Calculated properties

Compound; Space group; System; Method; CO adsorption energy E_ads calculated within the random-phase approximation (RPA) [eV]
Ti6ZnGa; P-6m2, #187; (0001) surface, sites: 2; RPA, on RPBE's structures; -2.14